| Crystal | Space group | Case | Functional | Remark | Result |
|---|---|---|---|---|---|
| SrLuIO₆ | P3̄1c | - | r²SCAN | - | average atomic basin volume of strontium from Bader analysis 18.0 Å3; average atomic basin volume of lutetium from Bader analysis 12.4 Å3; average atomic basin volume of iodine from Bader analysis 8.4 Å3; average atomic basin volume of oxygen from Bader analysis 16.1 Å3 |
| Sc6Bi3As2Te | C2/m | - | r²SCAN | - | unscreened plasma energy of the conduction electrons 2.87 eV; lowest bare plasma energy over all polarisations 2.62 eV; lowest-energy plasmon 16.14 eV; solar absorptance of an opaque sample 57 %; T_vis of a 10 nm film 31 %; hyperbolic spectral bandwidth Δ(ħω) 0.00 eV |
| VCu₂Au₃ | P4/mmm | - | r²SCAN | - | ρλ figure of merit along the worst transport axis 22.3 ×10⁻¹⁶ Ω m² |
| InSn3Bi | P21/m | - | HSE06 | - | calculated band gap 0.00 eV |
| hexagonal MgB₂(0001) on antifluorite Na₂O(110), coincidence cell 4 | - | - | r2SCAN+rVV10 | - | minimum interfacial distance 1.35 Å; interfacial dipole 4.40 eV |
| GaAl₅As₆ | Pmm2 | - | PET-OMAD-S (machine-learned potential) | without LO-TO splitting | top zone-centre optical mode 370 1/cm |
| tetragonal Na₃SbS₄ | P4̄2₁c | - | r²SCAN | signs depend on the cell's orientation | electronic contribution to the electro-optic coefficient r63 3.06 pm/V; electronic contribution to the electro-optic coefficient r41 3.10 pm/V |
| MnF3 | P-1 | - | r2SCAN+U shifted to the HSE06 gap | - | calculated absorption edge offset above Eg 0.01 eV; direct absorption edge (α = 10 μm⁻¹) 3.50 eV; 589 nm absorption coefficient due to k-conserving transitions 0.00 per μm; ideal solar cell efficiency for a 0.5 μm thick absorber with direct absorption only 16.5 % |
| (NH₄)₄(CO₃)(HCO₃)₂·H₂O | Fmm2 | - | r2SCAN+rVV10 | - | electron mass parallel to the b-axis 0.62 m0; electron effective mass along c 0.63 m0; electron effective mass along the a axis 0.70 m0 |
| Pb₆HgSe₃Te₄ | R3m | - | PBEsol | doubtful: the gap is so narrow that the bands may be inverted | hole effective mass (harmonic mean over directions) 0.186 m0 |
| Zr₄CuAg | P4/mmm | - | rMS-RPBEl | - | average volume per atom 20.3 Å^3/atom |
| Lu₂SnSe | R3̄m | - | HISS | - | wavenumber of the lowest-lying optical phonon at the Brillouin zone centre (negative if imaginary) 85.07 1/cm |
| Ge/ZnSeTe (Te fraction 0.3125) heterojunction on GaAs(110) | - | - | HSE06 + SOC | - | valence band offset ΔEv (positive if lower in the second layer) 0.991 eV; calculated band gap of the first layer 0.711 eV; calculated band gap of the second layer 1.943 eV |
| FeVO₄ | Cmcm | evaluated at temperature T = 600 K | r2SCAN+U | - | median mean free path of heat-carrying phonons 16 nm; median group velocity of heat-carrying phonons 3.4 km s⁻¹; median lifetime of the phonons responsible for heat conduction 4.0 ps |
| MgBi₂ | C2/m | - | r2SCAN+rVV10 | - | elastic constant C11 42.8 GPa; elastic constant C12 30.4 GPa; elastic constant C13 27.3 GPa; elastic constant C22 47.8 GPa; elastic constant C23 33.1 GPa; elastic constant C33 48.9 GPa |
| LaZn6 | Pnma | - | r²SCAN | - | E_f -0.27 eV atom⁻¹ |
| Nb2CP2 | C2/m | - | rVV10 | - | mean distance d_avg of the 3 nearest atoms from the Nb site 2.241 Å |
| Bi2FeTiO6 | Pm | - | r2SCAN+U | - | energy above the ground-state hull 46 meV atom⁻¹; D_calc 7.30 g cm⁻³; heat of formation with spin-orbit effects included -1.874 eV atom⁻¹ |
| PdS₂Cl₆ | P1̄ | under 4 GPa pressure | PET-OMAD-S+D3(BJ) (machine-learned potential) | doubtful: it relaxed to a cell whose proportions differ from the given one's by over 8% | average volume per atom 19.7 Å^3/atom |
| amorphous Zr50Bi25W25 oxide | - | - | r2SCAN+rVV10 | a learned potential made the glass | amorphous limit of thermal conductivity (Cahill–Pohl) at 300 K 0.70 W/mK; κ_min (Cahill-Pohl, high-T limit) 0.74 W/mK; vL 3.89 km s⁻¹; transverse sound speed cT 2.08 km s⁻¹ |
| KCaSbCl₆ | P312 | - | r2SCAN+rVV10 | - | effective mass of electrons in the (001) plane 1.7 m0; electron effective mass along c 1.1 m0 |
| HfZr₂InC | P4/mmm | - | r²SCAN | - | DOS at EF 0.46 per eV per atom |
| Ti₄InSbN₂ | P6̄m2 | - | r²SCAN | - | interband ε2 at 0.5 eV 51; interband ε2 at 0.75 eV 38; interband ε2 at 1 eV 38; interband ε2 at 1.25 eV 32; interband ε2 at 1.5 eV 25; interband ε2 at 2 eV 19 |
| Ra₂LuTaO₆ | Fm3̄m | - | PBE0 | - | optical dielectric constant 4.15; lowest zone-centre optical mode frequency 88 1/cm; maximum zone-center phonon frequency with LO-TO splitting 805 1/cm |
| TiTaZn₄ | F4̄3m | - | r²SCAN | - | R at λ = 450 nm 47 %; R at λ = 550 nm 53 %; R at λ = 633 nm 54 %; R at λ = 650 nm 54 % |
| non-crystalline Hf₂Si₂N₂O₅ | - | point defect Ti(Hf) | HSE06 | this method missed its lab check in oxides; a learned potential made the glass | standard deviation over sites of the vertical charge transition level above the VBM, charge +1 to 0 0.13 eV; standard deviation over sites of the vertical charge transition level above the VBM, charge 0 to -1 0.36 eV; standard deviation over sites of the vertical charge transition level above the VBM, charge -1 to 0 0.25 eV; standard deviation over sites of the vertical charge transition level above the VBM, charge -2 to -1 0.96 eV |
| PrRuSn | Pnma | - | r²SCAN | - | minimum Ru–Sn interatomic distance 2.67 Å; minimum Pr–Ru interatomic distance 3.05 Å |
| NiTi₂O₅ | Cmcm | - | r2SCAN+U | - | magnetization M 0.00 μ_B/atom |
| C₂H₂AgN₇O₄ | P2₁2₁2₁ | - | r2SCAN+rVV10 shifted to the HSE06 gap | - | zero-frequency electronic refractive index 1.86; optical dielectric constant 3.44; index of refraction n for 589 nm light 1.91; optical anisotropy Δn in the long-wavelength limit 0.250; birefringence Δn at 589 nm 0.287; Abbe's number 20 |
| tetragonal double perovskite Sr₂GaSbO₆ | - | point defect Vac(Ga) | r2SCAN with HSE06 band edges | - | ZPL position for electron capture by a center of charge -2 1.70 eV; lattice relaxation energy for electron capture by the -2 charge state 1.34 eV; average phonon energy for electron capture in charge state -2 52 meV; Huang–Rhys factor S (lower bound, electron capture, q = -2) 26.0; classical activation energy for non-radiative electron capture by a centre of charge -2 0.02 eV |
| β-MoGe₂ | I4/mmm | point defect Nb(Mo), 1 in every 9 substituted | HSE06 | - | density of electronic states g(E) within roughly 0.4 eV on either side of the Fermi level 0.184 states/eV per atom |
| MoZr₅N₅ | C2/m | - | PET-OMAD-S (machine-learned potential) | - | compression modulus 215 GPa |